First-principles data

With r²SCAN+rVV10 with HSE06 band edges, we obtain for cubic GeTe(110) contacted by ZrW$_{2}$(110) (remark: this method failed a lab check: a barrier's change between two metals on one substrate) an electron barrier of 0.220 eV and a hole barrier of 0.0611 eV. With HSEsol, we obtain for a (100) thin film of YNi$_{2}$Sb$_{2}$ (film thickness ~9 Å, plane indexed on the ordered lattice, Cu replacing the outermost Ni atoms) a work function of 4.39 eV. With DFT (LDA), we obtain for BaSrHfS$_{4}$ in Cmmm (+1% isotropic strain within the (001) plane) a calculated band gap of 0.62 eV. With DFT-r2SCAN, we obtain for SnMoO$_{4}$ in I4$_{1}$md (calculated at 300 K) a frequency below which heat is carried in 100 nm grains (50%) of 119 cm-1 and a frequency below which heat is carried in 100 nm grains (90%) of 242 cm-1. With DFT-HSE06, we obtain for the La$_{\mathrm{Ca}}$ defect in chromatite (CaCrO$_{4}$) (remark: further charges may be stable) a transition level above valence band (+1/0) of 2.92 eV and a transition level below conduction band (+1/0) of 0.78 eV. Calculations on In$_{5}$GaP$_{4}$As$_{2}$ in Cm with MACE-MPA-0 (machine-learned potential) yield a shear modulus (Hill average) of 27.18 GPa, a Young's modulus (Hill average) of 71.51 GPa, a Poisson's ratio (Hill average) of 0.316, a Vickers hardness (empirical estimate) of 4.104 GPa, a longitudinal speed of sound in a polycrystal of 4.598 km/s and a transverse speed of sound in a polycrystal of 2.387 km/s. With r²SCAN+rVV10 with HSE06 band edges, we obtain for a PtTe$_{2}$/Mo$_{0.75}$W$_{0.25}$Se$_{2}$ heterobilayer (remark: this method failed a lab check: barrier for holes) a hole barrier from the lower sheet into the upper of -0.975 eV. Calculations on NiZnGe in F$\bar{4}$3m with DFT-HSE06 yield a calculated band gap of 0.00 eV. With DFT-HSE06, we obtain for BiAsO4 in I41/a a lowest optical phonon at the zone centre (negative if imaginary) of 68.54 cm⁻¹. Calculations on tialite (Al$_{2}$TiO$_{5}$) (calculated at 600 K) with DFT-r2SCAN yield a lattice thermal conductivity (a) of 5.9 W/(m K), a lattice thermal conductivity (b) of 6.6 W/(m K) and a lattice thermal conductivity (c) of 6.5 W/(m K). Calculations on ordered LaGa$_{0.25}$Al$_{0.75}$ in Pmm2 with DFT-r2SCAN yield a volume of 29.4 Å³/atom. With DFT-r2SCAN, we obtain for TiGa$_{3}$ in I4/mmm an interband ε2 (3 eV) of 23 and an interband ε2 (5 eV) of 15. Calculations on BaLuGaO$_{2}$Se$_{2}$ in Pnma with r²SCAN+U ΔSCF, scaled to measurement yield an estimated energy of Ce³⁺'s lowest 4f-5d absorption of 2.08 eV. With DFT-r2SCAN, we obtain for K$_{3}$VO(CO$_{3}$)(O$_{2}$)$_{2}$ in Cm (remark: signs depend on the cell's orientation) a piezoelectric strain coefficient (d31) of -0.5 pC/N, a piezoelectric strain coefficient (d32) of -3.0 pC/N, a piezoelectric strain coefficient (d33) of 3.6 pC/N and a piezoelectric strain coefficient (d35) of 3.1 pC/N. With DFT-r2SCAN, we obtain for Ag3P11 in Cm an elastic constant (C11) of 158 GPa, an elastic constant (C12) of 22.2 GPa, an elastic constant (C13) of 34.2 GPa, an elastic constant (C22) of 106 GPa, an elastic constant (C23) of 39.1 GPa and an elastic constant (C33) of 85.4 GPa. Calculations on ZnGeO$_{3}$ ilmenite with an optimally tuned hybrid (PBE-based) yield a tuned share of exact exchange at short range of 25.8 % and a spread of the Wannier function that it's tuned on of 0.90 Å².